- BiSbTe3 in No. 10, neutral Bi-site vacancy, in the bismuth-rich limit: r²SCAN+rVV10 defect formation energy 1.48 eV
- K2PbSeTe in P21/m, neutral Pb vacancy, 40-atom cell, from the pure elements: r2SCAN meta-GGA defect formation energy 2.73 eV
- Y3WB7 in Cmcm, neutral B vacancy, site 4c at 0 0.46 0.25, B-rich: r2SCAN meta-GGA defect formation energy 2.42 eV
- PtCu2Al2 in P3m1, neutral Al vacancy (8-fold site), 30-atom cell, from the pure elements: PET-OMat-S (machine-learned potential) defect formation energy 1.83 eV
- Sn3AgRh4Sr2 in No. 115, neutral Sn-on-Rh antisite (site 1 of 3), 30-atom supercell, referenced to the pure elements: r²SCAN+rVV10 defect formation energy 1.65 eV
- ordered Hf0.75Zr0.25S1.25Te0.75 in No. 6, neutral S-site vacancy (site 1 of 5), 24-atom supercell, referenced to the pure elements: r²SCAN+D3(BJ) defect formation energy 4.66 eV
- CoHfYAs2 in No. 186, neutral As-on-Co antisite, 30-atom supercell, referenced to the pure elements: PET-OMat-S+D3(BJ) (machine-learned potential) defect formation energy 2.59 eV
- PtSn2TiSe8 in No. 1, neutral Se-site vacancy (site 7 of 8), 24-atom supercell, referenced to the pure elements: r²SCAN+rVV10 defect formation energy 2.08 eV
- LiNbIrAl in F-43m, neutral Ir-on-Al antisite, 32-atom cell, from the pure elements: r2SCAN meta-GGA defect formation energy 3.54 eV
- Ni2Co2Hf3Si5 in No. 25, neutral H interstitial defect, 24-atom supercell, referenced to the pure elements: SevenNet-l3i5 (machine-learned potential) defect formation energy 0.18 eV
- HfPd9Bi2 in P4/mmm, neutral Bi interstitial, 24-atom cell, from the pure elements: DFT (PBEsol) (remark: doubtful: the cell, or its vacuum, may be too small for this result) defect formation energy 3.23 eV
- Pd9PtNb2 in No. 123, neutral Pt-on-Pd antisite (site 3 of 4), 24-atom supercell, referenced to the pure elements: r²SCAN+SOC (remark: doubtful: it includes the strain energy of another functional's geometry) defect formation energy -0.38 eV
- AgPd3Hf2 in No. 99, neutral Hf-on-Pd antisite (next to 1 Ag, 5 Hf and 4 Pd), 24-atom supercell, referenced to the pure elements: PET-OMat-S (machine-learned potential) defect formation energy 2.62 eV
- Bi2Sn6Pd in No. 157, neutral Bi-site vacancy, 27-atom supercell, referenced to the pure elements: SevenNet-l3i5 (machine-learned potential) defect formation energy 0.26 eV
- PdCo4Se8 in No. 119, neutral Co-site vacancy, 26-atom supercell, referenced to the pure elements: DFT (PBEsol) defect formation energy 2.08 eV
- Zn5Pd6Fe in No. 12, neutral Pd-on-Zn antisite (next to 2 Fe, 8 Pd and 2 Zn), 24-atom supercell, referenced to the pure elements: PET-OMat-S (machine-learned potential) defect formation energy 0.50 eV
- LiSb2P3O12 in No. 14, neutral Sb-site vacancy, in the antimony-rich limit: r²SCAN+rVV10 defect formation energy 3.87 eV
- Cu2AgNi2Co7 in No. 8, neutral Ag-on-Ni antisite (next to 1 Ag, 7 Co, 3 Cu and 1 Ni), 36-atom supercell, referenced to the pure elements: SevenNet-0 (machine-learned potential) defect formation energy 0.76 eV
- ordered YGa0.75Al0.25 in No. 25, neutral Xe interstitial defect, 32-atom supercell, referenced to the pure elements: DFT (PBEsol) defect formation energy 5.12 eV
- CoNiCuAl2 in P3m1, neutral Co interstitial, 30-atom cell, from the pure elements: r²SCAN-L defect formation energy -1.18 eV
- Hg3Se2Te in No. 25, neutral Se-site vacancy (site 1 of 3), 24-atom supercell, referenced to the pure elements: DFT (PBEsol) defect formation energy 1.77 eV
- AlGaCu in No. 129, neutral Cu-on-Al antisite, 24-atom supercell, referenced to the pure elements: DFT-LDA (remark: doubtful: it includes the strain energy of another functional's geometry) defect formation energy 0.89 eV
- SnPdU in No. 194, neutral Pd-site vacancy, 36-atom supercell, referenced to the pure elements: MACE-MPA-0 (machine-learned potential) defect formation energy 1.79 eV
- HfAsO4F in No. 12, neutral interstitial As, 28-atom supercell, referenced to the pure elements: WC (remark: doubtful: it includes the strain energy of another functional's geometry) defect formation energy 1.28 eV
- Y3Pt2Zn9 in C2/m, neutral Y vacancy (next to 2 Pt and 14 Zn), 28-atom cell, from the pure elements: PET-OMat-S (machine-learned potential) defect formation energy 2.99 eV
- Cr2Pd9Sb in P4/mmm, neutral C interstitial, 24-atom cell, from the pure elements: PET-OMat-S (machine-learned potential) defect formation energy 1.74 eV
- AuAg in P-3m1, neutral He interstitial, 36-atom cell, Au-rich: SOGGA (remark: doubtful: it includes the strain energy of another functional's geometry) defect formation energy 2.82 eV
- Ga7AlP8 in F-43m, neutral Ga vacancy, site 4a at 0 0 0, Ga-rich: r2SCAN meta-GGA defect formation energy 4.88 eV
- VP2O7 in No. 4, neutral O-site vacancy, under O-rich growth conditions, 2a site at x = 0.28, y = 0.86, z = 0.01: r²SCAN+U defect formation energy 3.21 eV
- H8CdC4N6S4 in P-1, neutral C vacancy (2-fold site), 46-atom cell, from the pure elements: DFT-LDA (remark: doubtful: it includes the strain energy of another functional's geometry) defect formation energy 1.52 eV
- Ti8BiO7 in No. 65, neutral Bi-site vacancy, in the bismuth-rich limit: r2SCAN meta-GGA defect formation energy 0.72 eV
- MoNbTaP3 in No. 8, neutral Mo-on-Ta antisite, 36-atom supercell, referenced to the pure elements: r²SCAN+SOC (remark: doubtful: it includes the strain energy of another functional's geometry) defect formation energy 0.68 eV